DFT results

At the r²SCAN with HSE06 band edges level, N_O in monoclinic Ba2WO3F4 (space group Cc) (at (0.37, 0.06, 0.79), Wyckoff 4a) (remark: further charges may be stable) shows a zero-phonon transition energy for electron capture by the q = 0 defect of 3.09 eV, a dFC (electron capture, initial charge state 0) of 1.33 eV, a mean phonon energy of the q → q − 1 electron-capture transition with q = 0 of 55 meV, a lower bound on the Huang–Rhys factor S for electron capture in charge state 0 of 24.4 and a luminescence peak if a centre of charge 0 captures an electron radiatively of 1.75 eV. At the r²SCAN+rVV10 with HSE06 band edges level, F_S in hexagonal WSeS (tungsten sulfoselenide) (space group P-6m2) shows a zero-phonon transition energy for electron capture by the q = +1 defect of 0.80 eV, a dFC (electron capture, initial charge state +1) of 0.42 eV, a mean phonon energy of the q → q − 1 electron-capture transition with q = +1 of 19 meV, a lower bound on the Huang–Rhys factor S for electron capture in charge state +1 of 22.0, a classical barrier for nonradiative electron capture in the +1 charge state of 0.08 eV and a luminescence peak if a centre of charge +1 captures an electron radiatively of 0.38 eV. According to r²SCAN with HSE06 band edges, Al on Ge's site in SrAl2GeO6 (space group C2/c) (remark: further charges may be stable) has a zero-phonon transition energy for electron capture by the q = 0 defect of 3.46 eV, a dFC (electron capture, initial charge state 0) of 1.45 eV, a mean phonon energy of the q → q − 1 electron-capture transition with q = 0 of 67 meV, a lower bound on the Huang–Rhys factor S for electron capture in charge state 0 of 21.7, a classical barrier for nonradiative electron capture in the 0 charge state of 0.70 eV and a luminescence peak if a centre of charge 0 captures an electron radiatively of 2.02 eV. According to r²SCAN with HSE06 band edges, Mg_Y in monoclinic Y2(CN2)3 (yttrium carbodiimide) (space group C2/m) (remark: further charges may be stable) has a zero-phonon transition energy for electron capture by the q = 0 defect of 2.53 eV, a dFC (electron capture, initial charge state 0) of 0.69 eV, a mean phonon energy of the q → q − 1 electron-capture transition with q = 0 of 48 meV, a lower bound on the Huang–Rhys factor S for electron capture in charge state 0 of 14.4, a classical barrier for nonradiative electron capture in the 0 charge state of 1.22 eV and a luminescence peak if a centre of charge 0 captures an electron radiatively of 1.84 eV. At the r²SCAN with HSE06 band edges level, Tb_Sr in orthorhombic Sr2ZrO4 (space group Pbam) (remark: further charges may be stable) shows a ZPL energy for hole capture by the 0 charge state of 4.61 eV, a relaxation energy for hole capture in charge state 0 of 1.05 eV, an average phonon energy for hole capture in charge state 0 of 58 meV, a lower bound to the Huang-Rhys S factor for hole capture at a centre in charge state 0 of 18.2, a classical barrier ΔEb for non-radiative hole capture in the 0 charge state of 3.02 eV and a luminescence band maximum for radiative capture of a hole by the defect with charge 0 of 3.56 eV. According to r²SCAN+rVV10 with HSE06 band edges, F_Se in monoclinic Mg3TeSe2 (space group Cc) (at (0.39, 0.25, 0.63), Wyckoff 4a) has a ZPL energy for hole capture by the 0 charge state of 2.43 eV, a relaxation energy for hole capture in charge state 0 of 1.21 eV, an average phonon energy for hole capture in charge state 0 of 23 meV, a lower bound to the Huang-Rhys S factor for hole capture at a centre in charge state 0 of 52.6, a classical barrier ΔEb for non-radiative hole capture in the 0 charge state of 0.31 eV and a luminescence band maximum for radiative capture of a hole by the defect with charge 0 of 1.23 eV. According to r²SCAN with HSE06 band edges, Cl_O in orthorhombic Sr2GeO4 (strontium orthogermanate) (space group Fddd) has a ZPL energy for hole capture by the -1 charge state of 3.88 eV, a relaxation energy for hole capture in charge state -1 of 1.29 eV, an average phonon energy for hole capture in charge state -1 of 56 meV, a lower bound to the Huang-Rhys S factor for hole capture at a centre in charge state -1 of 23.0, a classical barrier ΔEb for non-radiative hole capture in the -1 charge state of 1.30 eV and a luminescence band maximum for radiative capture of a hole by the defect with charge -1 of 2.59 eV. According to r²SCAN with HSE06 band edges, Ba vacancy in BaAlNbO5 (space group C2/c) has a zero-phonon transition energy for electron capture by the q = -1 defect of 2.95 eV, a dFC (electron capture, initial charge state -1) of 1.26 eV, a mean phonon energy of the q → q − 1 electron-capture transition with q = -1 of 55 meV, a lower bound on the Huang–Rhys factor S for electron capture in charge state -1 of 22.7, a classical barrier for nonradiative electron capture in the -1 charge state of 0.57 eV and a luminescence peak if a centre of charge -1 captures an electron radiatively of 1.69 eV. According to DD-RSH-CAM, Na_i in C-type scandium oxide (remark: further charges may be stable) has a ZPL energy for hole capture by the 0 charge state of 6.11 eV, a relaxation energy for hole capture in charge state 0 of 1.23 eV, an average phonon energy for hole capture in charge state 0 of 62 meV, a lower bound to the Huang-Rhys S factor for hole capture at a centre in charge state 0 of 19.8, a classical barrier ΔEb for non-radiative hole capture in the 0 charge state of 4.82 eV and a luminescence band maximum for radiative capture of a hole by the defect with charge 0 of 4.88 eV. At the r²SCAN+rVV10 with HSE06 band edges level, N_i in 2H-molybdenum disulfide shows a zero-phonon transition energy for electron capture by the q = 0 defect of 0.81 eV, a dFC (electron capture, initial charge state 0) of 0.10 eV, a mean phonon energy of the q → q − 1 electron-capture transition with q = 0 of 30 meV, a lower bound on the Huang–Rhys factor S for electron capture in charge state 0 of 3.4, a classical barrier for nonradiative electron capture in the 0 charge state of 1.24 eV and a luminescence peak if a centre of charge 0 captures an electron radiatively of 0.71 eV. At the r²SCAN with HSE06 band edges level, S on O's site in rutile SnO2 (space group P42/mnm) (remark: further charges may be stable) shows a zero-phonon transition energy for electron capture by the q = +1 defect of 1.67 eV, a dFC (electron capture, initial charge state +1) of 0.70 eV, a mean phonon energy of the q → q − 1 electron-capture transition with q = +1 of 57 meV, a lower bound on the Huang–Rhys factor S for electron capture in charge state +1 of 12.3, a classical barrier for nonradiative electron capture in the +1 charge state of 0.33 eV and a luminescence peak if a centre of charge +1 captures an electron radiatively of 0.97 eV. According to r²SCAN with HSE06 band edges, V_Y in rhombohedral CaY2ZrO6 (space group R3) (at (0, 0, 0.72), Wyckoff 3a) has a zero-phonon transition energy for electron capture by the q = -2 defect of 4.31 eV, a dFC (electron capture, initial charge state -2) of 1.21 eV, a mean phonon energy of the q → q − 1 electron-capture transition with q = -2 of 49 meV, a lower bound on the Huang–Rhys factor S for electron capture in charge state -2 of 25.0, a classical barrier for nonradiative electron capture in the -2 charge state of 1.98 eV and a luminescence peak if a centre of charge -2 captures an electron radiatively of 3.10 eV. According to r²SCAN with HSE06 band edges, Co_Ga in chalcopyrite silver gallium selenide has a zero-phonon transition energy for electron capture by the q = 0 defect of 0.89 eV, a dFC (electron capture, initial charge state 0) of 0.12 eV, a luminescence peak if a centre of charge 0 captures an electron radiatively of 0.77 eV and an emission linewidth at 300 K for electron capture by the 0 charge state of 0.18 eV. At the r²SCAN+rVV10 with HSE06 band edges level, V_Ga in orthorhombic Sc3GaTe6 (space group Cmc21) shows a ZPL energy for hole capture by the -2 charge state of 0.70 eV, a relaxation energy for hole capture in charge state -2 of 0.27 eV, an average phonon energy for hole capture in charge state -2 of 6 meV, a lower bound to the Huang-Rhys S factor for hole capture at a centre in charge state -2 of 43.6, a classical barrier ΔEb for non-radiative hole capture in the -2 charge state of 0.17 eV and a luminescence band maximum for radiative capture of a hole by the defect with charge -2 of 0.43 eV. At the r²SCAN with HSE06 band edges level, Li_Sr in double perovskite strontium aluminum niobate shows a zero-phonon transition energy for electron capture by the q = 0 defect of 4.08 eV, a dFC (electron capture, initial charge state 0) of 1.08 eV, a mean phonon energy of the q → q − 1 electron-capture transition with q = 0 of 63 meV, a classical barrier for nonradiative electron capture in the 0 charge state of 2.10 eV, a luminescence peak if a centre of charge 0 captures an electron radiatively of 3.01 eV and an emission linewidth at 300 K for electron capture by the 0 charge state of 0.67 eV. According to HSE06, Sn on S's site in 2H-WS2 (space group P63/mmc) has a zero-phonon transition energy for electron capture by the q = 0 defect of 0.92 eV, a dFC (electron capture, initial charge state 0) of 0.15 eV, a mean phonon energy of the q → q − 1 electron-capture transition with q = 0 of 20 meV, a lower bound on the Huang–Rhys factor S for electron capture in charge state 0 of 7.5, a classical barrier for nonradiative electron capture in the 0 charge state of 0.96 eV and a luminescence peak if a centre of charge 0 captures an electron radiatively of 0.77 eV. According to HSE06, Pt_Zr in polar orthorhombic zirconia has a ZPL energy for hole capture by the -1 charge state of 2.87 eV, a relaxation energy for hole capture in charge state -1 of 1.61 eV, an average phonon energy for hole capture in charge state -1 of 47 meV, a lower bound to the Huang-Rhys S factor for hole capture at a centre in charge state -1 of 34.2, a classical barrier ΔEb for non-radiative hole capture in the -1 charge state of 0.25 eV and a luminescence band maximum for radiative capture of a hole by the defect with charge -1 of 1.26 eV. At the r²SCAN with HSE06 band edges level, Ge_Ca in monoclinic Ca2Ge3O8 (space group C2/m) (remark: further charges may be stable) shows a ZPL energy for hole capture by the 0 charge state of 2.54 eV, a relaxation energy for hole capture in charge state 0 of 1.16 eV, an average phonon energy for hole capture in charge state 0 of 61 meV, a lower bound to the Huang-Rhys S factor for hole capture at a centre in charge state 0 of 19.2, a classical barrier ΔEb for non-radiative hole capture in the 0 charge state of 0.41 eV and a luminescence band maximum for radiative capture of a hole by the defect with charge 0 of 1.38 eV. At the r²SCAN with HSE06 band edges level, Ca vacancy in BaCa2Si3O9 (space group P-1) (site 2i at 0.27 0.22 0.49) (remark: further charges may be stable) shows a zero-phonon transition energy for electron capture by the q = -1 defect of 4.37 eV, a dFC (electron capture, initial charge state -1) of 1.40 eV, a mean phonon energy of the q → q − 1 electron-capture transition with q = -1 of 71 meV, a lower bound on the Huang–Rhys factor S for electron capture in charge state -1 of 19.8, a classical barrier for nonradiative electron capture in the -1 charge state of 1.57 eV and a luminescence peak if a centre of charge -1 captures an electron radiatively of 2.96 eV. At the r²SCAN+rVV10 with HSE06 band edges level, Sn_S in orthorhombic HfSnS3 (space group Pnma) (on the 4c site with fractional coordinates (0.17, 0.25, 0.49)) (remark: further charges may be stable) shows a ZPL energy for hole capture by the +1 charge state of 0.85 eV, a relaxation energy for hole capture in charge state +1 of 0.44 eV, an average phonon energy for hole capture in charge state +1 of 20 meV, a lower bound to the Huang-Rhys S factor for hole capture at a centre in charge state +1 of 22.4, a classical barrier ΔEb for non-radiative hole capture in the +1 charge state of 0.09 eV and a luminescence band maximum for radiative capture of a hole by the defect with charge +1 of 0.40 eV. According to r²SCAN with HSE06 band edges, V_O in monoclinic Ag2Ti4O9 (space group C2/m) (Wyckoff site 4i, x = 0.48, y = 0, z = 0.14) has a zero-phonon transition energy for electron capture by the q = +1 defect of 1.82 eV, a dFC (electron capture, initial charge state +1) of 0.80 eV, a mean phonon energy of the q → q − 1 electron-capture transition with q = +1 of 39 meV, a classical barrier for nonradiative electron capture in the +1 charge state of 0.32 eV, a luminescence peak if a centre of charge +1 captures an electron radiatively of 1.01 eV and an emission linewidth at 300 K for electron capture by the +1 charge state of 0.52 eV. According to r²SCAN with HSE06 band edges, Zr vacancy in reidite (ZrSiO4) (space group I41/a) has a zero-phonon transition energy for electron capture by the q = -3 defect of 3.68 eV, a dFC (electron capture, initial charge state -3) of 1.41 eV, a mean phonon energy of the q → q − 1 electron-capture transition with q = -3 of 73 meV, a lower bound on the Huang–Rhys factor S for electron capture in charge state -3 of 19.3, a classical barrier for nonradiative electron capture in the -3 charge state of 0.91 eV and a luminescence peak if a centre of charge -3 captures an electron radiatively of 2.26 eV. At the r²SCAN with HSE06 band edges level, V_Sr in orthorhombic SrBiO2Br (space group Cmcm) shows a zero-phonon transition energy for electron capture by the q = -1 defect of 3.11 eV, a dFC (electron capture, initial charge state -1) of 1.42 eV, a mean phonon energy of the q → q − 1 electron-capture transition with q = -1 of 48 meV, a lower bound on the Huang–Rhys factor S for electron capture in charge state -1 of 29.6, a classical barrier for nonradiative electron capture in the -1 charge state of 0.51 eV and a luminescence peak if a centre of charge -1 captures an electron radiatively of 1.70 eV. At the r²SCAN with HSE06 band edges level, V_Ti in monoclinic TiSi2O6 (space group C2/c) (remark: further charges may be stable) shows a ZPL energy for hole capture by the -2 charge state of 3.61 eV and a classical barrier ΔEb for non-radiative hole capture in the -2 charge state of 0.17 eV.